Computed values

With DFT-r2SCAN, we obtain for Pt6TaMg (P4/mmm) an electric field gradient (EFG) Vzz at magnesium nuclei of 0.31 ×10²¹ V/m², a Mg quadrupolar asymmetry parameter ηQ of 0.00, a Mg quadrupolar coupling magnitude of 1.50 MHz, a highest-frequency Mg NQR line of 0.451 MHz and a Ta quadrupolar asymmetry parameter ηQ of 0.00.
Calculations on holes in Cu2B2Se3S (C2) with r2SCAN with spin–orbit coupling yield a thermopower at 900 K for a doping level of 1e+18 cm⁻³ of 666 μV/K, a thermopower at 900 K for a doping level of 1e+19 cm⁻³ of 469 μV/K, a thermopower at 900 K for a doping level of 1e+20 cm⁻³ of 284 μV/K and a thermopower at 900 K for a doping level of 1e+21 cm⁻³ of 147 μV/K.
Calculations on Ga13Ru2 (P-1) with DFT-r2SCAN yield a mean Bader basin volume V_Bader of Ru of 18.6 Å³ and a mean Bader basin volume V_Bader of Ga of 16.4 Å³.
With DFT-r2SCAN, we obtain for Ag3GeF6 (Pnnm) a B0 of 58 GPa.
With r2SCAN+rVV10, we obtain for ordered Rb0.5K0.5SnBr3 (R3) an energy above the convex hull of 40 meV atom⁻¹, an E_coh of 3.04 eV atom⁻¹, a ρ of 3.83 g/cm^3 and a formation enthalpy with spin-orbit coupling of -1.277 eV atom⁻¹.
Calculations on Rb2CuAuI6 (C2/m) with r2SCAN+rVV10 yield an electric field gradient (EFG) Vzz at rubidium nuclei of -1.06 ×10²¹ V/m², a Rb quadrupolar asymmetry parameter ηQ of 0.41, a Rb quadrupolar coupling magnitude of 3.41 MHz, a highest-frequency Rb NQR line of 1.75 MHz, an electric field gradient (EFG) Vzz at copper nuclei of -5.86 ×10²¹ V/m² and a Cu quadrupolar asymmetry parameter ηQ of 0.23.
Calculations on Zr at the vanadium position (Zr_V) in Mo6VTi (P4/mmm) (on 1 of 4 sublattice sites) with MS1 yield a DOS within ~0.4 eV of EF of 0.666 states/eV per atom.
Calculations on Co5Pt7 (Cm) with DFT-r2SCAN yield a Co–Co nearest-neighbor distance of 2.51 Å, a shortest Co–Pt distance of 2.54 Å and a Pt–Pt nearest-neighbor distance of 2.65 Å.
With r2SCAN+rVV10, we obtain for NpPdSrSe3 (P2_1/m) a Pd 4d PDOS per atom integrated over occupied states of 9.2, a normalized first moment of the occupied Pd 4d projected density of states about EF of -2.38 eV, a Np 6d PDOS per atom integrated over occupied states of 2.2, a Np 5f PDOS per atom integrated over occupied states of 4.1, a normalized first moment of the occupied Np 5f projected density of states about EF of -0.89 eV and a Se 4p PDOS per atom integrated over occupied states of 4.7.
With r2SCAN+rVV10, we obtain for VSnYS5 (P2_1/m) an atomic volume of 21.4 Å^3/atom.
With DFT-r2SCAN, we obtain for La2NF (R-3m) a F 2p PDOS per atom integrated over occupied states of 5.5 and a normalized first moment of the occupied F 2p projected density of states about EF of -8.32 eV.
With r2SCAN+rVV10, we obtain for glassy SiO2-B2O3-GeO2 (molar ratio 65.9:13.6:20.5) (remark: a learned potential made the glass; the cells have voids) a longitudinal sound velocity vl of 4.80 km s⁻¹ and a shear wave speed of 2.86 km s⁻¹.
With DFT (LDA), we obtain for magnesium indate (Cmcm) a theoretical Eg of 1.37 eV.
With DFT-PBEsol, we obtain for Ti2VSiC4 (P3m1) a formation energy of -0.05 eV atom⁻¹.
Calculations on Zn6As5 (R-3c) with DFT-r2SCAN yield a Zn 3d PDOS at EF (states/eV/Zn atom) of 0.027, an As 4s PDOS at EF (states/eV/As atom) of 0.006 and an As 4p PDOS at EF (states/eV/As atom) of 0.74.
Calculations on glassy GeO2-BaO-SiO2 (molar ratio 39:37:24) with r2SCAN+rVV10 (remark: a learned potential made the glass; this method failed its lab check; its conductivities tend to be low) yield a κAF(300 K) of 0.456 W m⁻¹ K⁻¹ and a Dth at 300 K of 0.244 mm²/s.
With DFT-r2SCAN, we obtain for AgSc5S8 (F-43m) a B0 of 76 GPa.
With r2SCAN+U, we obtain for ZrMnO4 (P2/c) a B0 of 197 GPa.
With DFT (LDA), we obtain for PbOsVLi (F-43m) (remark: doubtful: the gap is so narrow that the bands may be crossed or inverted) a theoretical Eg of 0.12 eV.
Calculations on La4AsSe3 (Cmmm) with r2SCAN+rVV10 yield an electric field gradient (EFG) Vzz at arsenic nuclei of -0.76 ×10²¹ V/m², an As quadrupolar asymmetry parameter ηQ of 0.10, an As quadrupolar coupling magnitude of 5.75 MHz and a highest-frequency As NQR line of 2.88 MHz.
Calculations on interstitial H in Li4UO5 (I4/m) with r2SCAN with HSE06 band edges yield a zero-phonon transition energy for hole capture by the q = 0 defect of 2.62 eV and a ⟨ħω⟩ (h⁺ capture, initial q = 0) of 92 meV.
Calculations on MnAl(001) on top of HgCdTe2(001) [zincblende (100)] with r2SCAN+rVV10 yield a d_min (film–substrate) of 2.64 Å and an interfacial dipole energy of -0.45 eV.
With HSE06 with spin–orbit coupling, we obtain for CB electrons in ZrCuCsSe3 (Cmcm) a thermopower at 900 K for a doping level of 1e+18 cm⁻³ of -490 μV/K, a thermopower at 900 K for a doping level of 1e+19 cm⁻³ of -503 μV/K, a thermopower at 900 K for a doping level of 1e+20 cm⁻³ of -307 μV/K and a thermopower at 900 K for a doping level of 1e+21 cm⁻³ of -108 μV/K.
Calculations on the Mössbauer hyperfine parameters of 119Sn in Sn3PdSr3Ge2 (P-62m) with DFT-r2SCAN yield an isomeric shift of Sn referred to CaSnO3 or SnO2 of 2.24 mm/s, a quadrupole splitting ΔEQ of Sn of 1.16 mm/s, an electric field gradient (EFG) Vzz at tin nuclei of -13.8 ×10²¹ V/m² and a Sn quadrupolar asymmetry parameter ηQ of 0.27.
With DFT-r2SCAN, we obtain for Cr3GaC (Cmcm) a plasma energy of 2.55 eV, a √⟨v_F²⟩ of 2.30 ×10⁵ m/s, a ρλ of 18.4 ×10⁻¹⁶ Ω m², a lowest Drude plasma frequency of 1.53 eV, a largest principal plasma frequency of 3.23 eV and a ρλ product along the best axis of 12.4 ×10⁻¹⁶ Ω m².
With DFT-r2SCAN, we obtain for wurtzite CdS (P63mc) (+2% uniaxial strain along [0001]) a mean transverse strain ε_trans of -0.648 %.
With DFT-r2SCAN, we obtain for the Mössbauer hyperfine parameters of 193Ir in IrAsS (Pca2_1) an Ir isomer shift relative to Ir metal of -0.42 mm/s.
With DFT-r2SCAN, we obtain for AuSr2Ge (P2_1/m) a G of 21.6 GPa, a Young's modulus (Y) of 55.2 GPa, a Poisson coefficient of 0.28, a ρ of 6.26 g/cm^3, a bulk modulus of 40.9 GPa and a universal anisotropic index of 0.12.
With DFT-r2SCAN, we obtain for ZnFeV (P3m1) a real part ε1 of the complex permittivity for 633 nm light of 4.3 and an absorptive part ε2 of the complex permittivity for 633 nm light of 28.
Calculations on SrMn3P4O14 (P2_1/c) with r2SCAN+U yield an rms atomic displacement of strontium per Cartesian direction at 0 K of 0.043 Å, an rms atomic displacement of manganese per Cartesian direction at 0 K of 0.045 Å, an rms atomic displacement of phosphorus per Cartesian direction at 0 K of 0.041 Å and an rms atomic displacement of oxygen per Cartesian direction at 0 K of 0.059 Å.
With DFT-HSE06, we obtain for N on O's site next to N on O's site in anatase TiO2 (I41/amd) (remark: N_O–N_O(+8) has rearranged away from the named sites; N_O–N_O(+8) may not be converged; a level of N_O–N_O may be missing) a complex binding energy (isolated defects minus complex) for N_O (q = +4) + N_O (q = +4) ⇌ (N_O–N_O) (q = +8) of 0.10 eV.
Calculations on V2Hf2O7 (C2/m) with DFT-r2SCAN yield a formation energy of -3.08 eV atom⁻¹.